formula	symmetry	theory	remark	result
Al1 Ba1 Ga1 Te4	P4/nbm	BEEF-vdW	-	volume of the conventional unit cell (Z = 2) 516.6 Å³
As2 Ba1 Mn2	I4/mmm	LDA	-	cell volume (Z = 2) 197.3 Å³
YMnO3	P63cm	revPBE+D3	-	unit-cell volume (30 atoms) 371.4 Å³; volume per atom 12.38 Å³
Cd5BeS3Te3	Cm	PBEsol	-	cell volume V (Z = 2) 641.6 Å³
F1 O4 Sn2 V1	P21/c	r²SCAN+rVV10	-	conventional cell volume 426.6 Å³; number of atoms in the cell 32
In1 Tm2	Cmmm	r2SCAN	-	unit-cell volume 323.0 Å³; number of formula units Z 4; volume per atom 26.92 Å³
In1 Mg2 Y1	P4/mmm	r2SCAN	-	volume of the conventional unit cell 97.36 Å³; number of atoms in the cell 4; volume per atom 24.34 Å³
ErCu2ScTe4	P2/m	r²SCAN+rVV10	-	cell volume V (8 atoms) 212.6 Å³; volume per atom 26.57 Å³
CdPb5S2Se4	P1	r2SCAN	doubtful: two programs disagree under PBEsol	unit cell volume (12 atoms) 333.6 Å³; volume per atom 27.80 Å³
Ca2 Sb2 Sr1	P-3m1	HSEsol	-	volume of the unit cell 176.9 Å³; number of formula units Z 1
BaAgCu2O4	Cmmm	r²SCAN+rVV10	-	unit cell volume 242.4 Å³; number of formula units Z 2
Pt1 Sn1 Te1	Pca21	r²SCAN+rVV10	-	volume of the conventional unit cell 276.7 Å³; number of formula units Z 4
As1 Ni1 Te1	P3m1	LDA	-	unit cell volume 55.93 Å³; number of atoms in the cell 3
Ga1 Hf2 N1	R-3m	HSE06	-	unit cell volume (hexagonal axes) 185.4 Å³; number of atoms in the cell 12
Co1 I4 Rb2	Fd-3m	r²SCAN+U	-	volume of the unit cell 2633 Å³; number of formula units Z 8; volume per atom 47.01 Å³
Al1 Mg1 Ni2	P4/mmm	BEEF-vdW	-	unit-cell volume (Z = 1) 52.42 Å³